Computed values

1. AlNaCs$_{2}$H$_{6}$ (Fm$\bar{3}$m, cubic): LAK unit cell volume 646.0 Å³, number of formula units Z 4, volume per atom 16.15 Å³
2. KHS$_{4}$ (P$\bar{1}$, triclinic): r²SCAN+rVV10 cell volume V 302.2 Å³, number of formula units Z 2
3. Cu$_{4}$Gd$_{2}$Ge$_{3}$Si (P4mm, tetragonal): PBE+U conventional cell volume 170.7 Å³, number of formula units Z 1
4. sodium iron arsenide (NaFeAs) (P4/nmm, tetragonal): r²SCAN volume of the conventional unit cell (Z = 2) 113.2 Å³
5. Sb$_{6}$O$_{13}$ (Imm2, orthorhombic): r²SCAN+rVV10 unit cell volume 542.6 Å³, number of atoms in the cell 38
6. ordered Cd$_{0.5}$Zn$_{0.5}$Se (P$\bar{4}$m2, tetragonal): r²SCAN+rVV10 unit cell volume 101.2 Å³, number of atoms in the cell 4
7. D0a Ni$_{3}$Mo: r²SCAN unit cell volume 92.33 Å³, number of formula units Z 2
8. Mg$_{3}$ZnSeTe$_{2}$S (Pm, monoclinic): PET-MAD-S 1.6 (machine-learned potential) unit cell volume 221.0 Å³, number of formula units Z 1
9. ordered GaP$_{0.6}$Sb$_{0.4}$ (R3m, rhombohedral): optB88-vdW unit cell volume (hexagonal axes, 30 atoms) 742.9 Å³
10. Zn$_{7}$Ti (Fm$\bar{3}$m, cubic): r²SCAN volume of the unit cell 468.5 Å³, number of formula units Z 4
11. Sn$_{4}$Si$_{3}$C (Pm, monoclinic): GGA-PBE unit cell volume 180.0 Å³, number of atoms in the cell 8
12. hafnium silicate (HfSiO$_{4}$) (P$\bar{4}$m2, tetragonal): GGA-PBE conventional cell volume (Z = 1) 62.89 Å³
13. boron monoselenide (BSe) (Cmc2$_{1}$, orthorhombic): r²SCAN+D4 cell volume V 801.1 Å³, number of formula units Z 24
14. HfCo$_{2}$Ge (P6$_{3}$/mmc, hexagonal): r²SCAN cell volume V 113.5 Å³, number of formula units Z 2
15. ordered Sn$_{0.4375}$Ge$_{0.375}$Si$_{0.1875}$ (Pm, monoclinic): r²SCAN+rVV10 cell volume 430.2 Å³, number of atoms in the cell 16, volume per atom 26.89 Å³
16. SnPbTe$_{2}$ (Amm2, orthorhombic): LDA conventional cell volume (8 atoms) 247.1 Å³
17. Hg3ReO6 (P-1): r²SCAN+rVV10 unit cell volume 347.4 Å³, number of atoms in the cell 20
18. GeSiC$_{2}$ (P$\bar{6}$m2, hexagonal): PBE+D2 volume of the unit cell 56.71 Å³, number of formula units Z 1
19. Mo$_{2}$TiC$_{2}$ (P$\bar{3}$m1, trigonal): r²SCAN cell volume (Z = 1) 57.15 Å³
20. NbTe4 (P4/mcc): MACE-MPA-0 (machine-learned potential) volume of the conventional unit cell (10 atoms) 294.6 Å³
21. IrS2 (P42/mnm): LDA unit cell volume 102.7 Å³, number of atoms in the cell 6
22. LaIrSb3 (Pbcm): r²SCAN volume of the conventional unit cell (40 atoms) 1033 Å³, volume per atom 25.82 Å³
23. K4P2O7 (P63/mmc): r²SCAN cell volume V (Z = 2) 450.1 Å³, volume per atom 17.31 Å³
24. TaHfC$_{2}$ (P4/mmm, tetragonal): GGA-PBEsol cell volume 46.05 Å³, number of formula units Z 1
25. vacancy-ordered double perovskite cesium tellurium bromide (Fm$\bar{3}$m, cubic): PET-OMAD-S (machine-learned potential) cell volume V (36 atoms) 1290 Å³
26. Lu$_{2}$YAlO$_{6}$ (R32, rhombohedral): GGA-PBEsol unit-cell volume (hexagonal axes, 30 atoms) 388.9 Å³
27. α-As2Te3 (C2/m): MS2 unit cell volume 561.6 Å³, number of atoms in the cell 20
28. Mn$_{3}$Sb$_{2}$ (R$\bar{3}$m, rhombohedral): r²SCAN cell volume V (hexagonal axes, Z = 6) 586.2 Å³, volume per atom 19.54 Å³
29. Cu2FeSnSe4 (I-42m): r²SCAN cell volume V (Z = 2) 367.8 Å³
30. Zr$_{2}$Ba$_{3}$S$_{7}$ (Cmcm, orthorhombic): r²SCAN+rVV10 unit cell volume (Z = 4) 1219 Å³, volume per atom 25.39 Å³
31. AlAgGeSe$_{4}$ (I$\bar{4}$, tetragonal): SCAN0 unit cell volume (Z = 2) 350.3 Å³
32. VNbC (P3m1, trigonal): LDA cell volume (Z = 1) 36.23 Å³, volume per atom 12.08 Å³